Simulation summary

Task: estimate the HSE result for As4Mg2SiSn (space group I-4, tetragonal) (-2% biaxial strain in the (100) plane).
Answer: calculated band-gap energy 1.98 eV

Task: estimate the r2SCAN+rVV10 result for BaP2 (space group Pc, monoclinic).
Answer: mean Bader charge on barium atoms 1.37 e and mean Bader charge on phosphorus atoms -0.69 e

Task: estimate the HSE06+SOC result for PdS6Ta2 (space group C2/m, monoclinic).
Answer: Seebeck coefficient S (undoped, DOS scattering, 300 K) 480 μV K⁻¹, Seebeck coefficient S (undoped, DOS scattering, 600 K) 238 μV K⁻¹ and Seebeck coefficient S (undoped, DOS scattering, 900 K) 161 μV K⁻¹

Task: estimate the r2SCAN+rVV10 result for ScTe2 (space group Immm, orthorhombic).
Answer: 3d-projected electron count per Sc site in the occupied bands 1.8, occupied Sc 3d band center relative to the Fermi level -2.02 eV, 5s-projected electron count per Te site in the occupied bands 1.8, occupied Te 5s band center relative to the Fermi level -10.96 eV, 5p-projected electron count per Te site in the occupied bands 4.4 and occupied Te 5p band center relative to the Fermi level -2.59 eV

Task: estimate the r2SCAN+U result for tetragonal O5PV2.
Answer: Vzz(V) 4.58 ×10²¹ V/m², V-site field-gradient asymmetry parameter 0.52, unsigned quadrupole coupling constant (QCC) of V 5.75 MHz, maximum vanadium nuclear quadrupole resonance (NQR) frequency 1.20 MHz, Vzz(P) 1.12 ×10²¹ V/m² and P-site field-gradient asymmetry parameter 0.00

Task: estimate the r2SCAN+SOC result for FeMo3Ta4 (space group Pmmm, orthorhombic).
Answer: Fe orbital moment for magnetization along the c axis 0.072 μ_B and Fe orbital magnetic moment (spin quantization axis along b) 0.061 μ_B

Q: What does PET-OMAD-S (machine-learned potential) give for AgAlTe2 (space group I-42d)?
A: The elastic stiffness constant C44 is 22.26 GPa, the isotropic Poisson ratio (VRH) is 0.346, the aggregate compressional wave velocity VP is 3.583 km/s, the polycrystalline transverse sound velocity is 1.740 km/s and the ΘD (elastic) is 187.3 K.

Q: What does r²SCAN give for Al3Ga4La2 (space group Cmce, orthorhombic)?
A: The ε2^inter(3 eV) is 17 and the ε2^inter(5 eV) is 7.5.

Task: estimate the r2SCAN+SOC result for Al2Cu2STe3 (space group C2, monoclinic).
Answer: electrical conductivity per relaxation time σ/τ of the undoped material at 900 K 0.00077 ×10¹⁸ per Ω m s

Task: estimate the r²SCAN result for ErLi3Sc2Se6 (space group C2/m, monoclinic).
Answer: shortest Sc–Se distance 2.72 Å, shortest Li–Se distance 2.74 Å and shortest Er–Se distance 2.80 Å

Q: What does r²SCAN give for Co2MgZr2 (space group P4/mbm, tetragonal)?
A: The L* is 78, the redness (a*) is 2, the CIELAB yellow-blue coordinate b* is 2 and the C*ab is 3.

Q: What does r2SCAN+U give for Mn2P4O13 (space group C2221)?
A: The hole effective mass along the a axis is 2.4 m_0, the mh* along c is 7.1 m_0 and the b-axis hole effective mass is 24 m_0.